sodium lutetium sulfide (space group R-3m) was studied in PET-OMAD-S (machine-learned potential), where its cell volume V (hexagonal axes) equals 254.8 Å³, its number of formula units Z equals 3 and its volume per atom equals 21.23 Å³.
NbRh (space group Pmma) was studied in GGA-PBEsol, where its unit-cell volume equals 61.69 Å³ and its number of atoms in the cell equals 4.
Within r²SCAN, Ga2InPAs2 (space group P3m1) is found to have a unit-cell volume of 284.8 Å³, a number of formula units Z of 2 and a volume per atom of 23.73 Å³.
carbon dioxide (space group I-4m2) was studied in r²SCAN+D3(BJ), where its cell volume (Z = 8) equals 190.0 Å³.
Within HSE06, TiRh2 (space group P63/mmc) is found to have a cell volume (Z = 2) of 84.38 Å³.
Cs5AuP2 (space group R-3m) was studied in HSE06, where its volume of the conventional unit cell (hexagonal axes) equals 926.3 Å³ and its number of formula units Z equals 3.
BeAlSiO4(OH) (space group P21/c) was studied in r²SCAN, where its volume of the unit cell equals 312.1 Å³ and its number of formula units Z equals 4.
Within r²SCAN, Pd5Ni (space group P4/mmm) is found to have a unit-cell volume of 85.78 Å³, a number of atoms in the cell of 6 and a volume per atom of 14.30 Å³.
Within GGA-PBEsol, Ti6Rh7Al16 (space group Fm-3m) is found to have a cell volume V of 1733 Å³, a number of atoms in the cell of 116 and a volume per atom of 14.94 Å³.
CaAuSn (space group Pnma) was studied in r²SCAN, where its unit cell volume (Z = 4) equals 286.8 Å³.
Within r²SCAN, Sc2Mn2Fe15 (space group R-3m) is found to have a volume of the unit cell (hexagonal axes, Z = 3) of 766.6 Å³ and a volume per atom of 13.45 Å³.
Within GGA-PBEsol, W4AlB (space group I422) is found to have a volume of the unit cell of 162.9 Å³ and a number of atoms in the cell of 12.